First-principles data

| Crystal | Symmetry | Theory | Result |
|---|---|---|---|
| K3Ag3CdBr8 | R-3m | r2SCAN+rVV10 | electric field gradient (EFG) V_zz at potassium nuclei -1.34 ×10²¹ V/m²; K quadrupolar asymmetry parameter η_Q 0.23; unsigned quadrupole coupling constant (QCC) of K 1.95 MHz; highest K NQR frequency 0.986 MHz; electric field gradient (EFG) V_zz at silver nuclei 1.43 ×10²¹ V/m²; Ag quadrupolar asymmetry parameter η_Q 0.00 |
| intermetallic LaCoZn₂ | Cmcm | r²SCAN | electric field gradient (EFG) V_zz at lanthanum nuclei 6.96 ×10²¹ V/m²; La quadrupolar asymmetry parameter η_Q 0.55; unsigned quadrupole coupling constant (QCC) of La 34.7 MHz; highest La NQR frequency 7.19 MHz; electric field gradient (EFG) V_zz at cobalt nuclei -4.31 ×10²¹ V/m²; Co quadrupolar asymmetry parameter η_Q 0.39 |